DFT results

| Crystal | Symmetry | Method | Result |
|---|---|---|---|
| Fe<sub>2</sub>CoRhP<sub>2</sub> | Pmc2<sub>1</sub> | HSE06 | theoretical band-gap energy 0.0 eV |
| In<sub>5</sub>N<sub>2</sub>Sb<sub>3</sub> | Imm2 | AM05 | density of states within about 0.2 eV of the Fermi energy 0.140 states/eV per atom |
| K<sub>2</sub>GeSeS<sub>2</sub> | P-1 | r2SCAN+rVV10 | energy above the ground-state hull 2 meV atom⁻¹; cohesive energy 3.54 eV/atom; theoretical density 2.84 g/cc |
| Y2CoZn | P4/mmm | r2SCAN | unscreened Drude plasma energy 3.73 eV; unscreened plasma energy (minimum over polarisation directions) 2.37 eV; first (lowest) plasmon energy 12.81 eV; solar absorptance of an opaque sample 48 %; fraction of daylight transmitted by a 10-nm-thick film 35 %; width of the hyperbolic frequency range 0.00 eV |
| CeTiO<sub>3</sub>Br | C2/m | r2SCAN+U shifted to the HSE06 gap | refractive index n for 589 nm light polarised at 51° to the c axis 2.04; real part of the refractive index for E ∥ b at 589 nm 2.05; refractive index at 589 nm in a direction 35° from the a axis 2.13 |
| ordered Cs<sub>0.5</sub>Na<sub>0.5</sub>H | R3m | r2SCAN | minimum optical phonon frequency ω<sub>min</sub> at the Γ point (imaginary modes negative) 46.76 cm⁻¹; relative permittivity ε<sub>r</sub> (electronic contribution, averaged over directions) 3.141; n<sub>∞</sub> (orientational average) 1.772; refractive index difference n<sub>e</sub> − n<sub>o</sub> 0.047 |
| Ga2S2Te | I41md | PBEsol | volume 25 Å³ per atom |
| NaCu<sub>2</sub>CmF<sub>8</sub> | I422 | r2SCAN+U | Cu local moment -0.79 Bohr magnetons; Cm magnetic moment 6.46 Bohr magnetons; F local moment -0.05 Bohr magnetons |